Calculated properties

Task: estimate the DFT-r2SCAN result for Pd₇SnAs₂ in I4/mmm.
Answer: ε′(633 nm) -7.3 and dielectric loss factor ε″ at 633 nm wavelength 16

Task: estimate the DFT-HSE06 result for Sr₂CaO₃ in P-3m1.
Answer: calculated E_g 4.8 eV